DFT results

Formula & Space group & Method & Result \\
\hline
AuSb & No. 225 & DFT (r2SCAN) & conventional cell volume (Z = 4) 185.4 Å³; volume per atom 23.17 Å³ \\
Rh$_{2}$SrB$_{2}$N & No. 139 & SevenNet-l3i5 (machine-learned potential) & conventional cell volume (12 atoms) 156.7 Å³ \\